Calculated properties

Task: estimate the r2SCAN+U result for BaMoF6 (space group P-1).
Answer: root mean square displacement (RMSD) of Ba along the crystallographic a axis at 298 K 0.097 Å, square root of the b-axis mean-square displacement of Ba at 298 K 0.104 Å, root-mean-square displacement of barium along the c axis at 298 K 0.104 Å, root mean square displacement (RMSD) of Mo along the crystallographic a axis at 298 K 0.087 Å, square root of the b-axis mean-square displacement of Mo at 298 K 0.090 Å and root-mean-square displacement of molybdenum along the c axis at 298 K 0.091 Å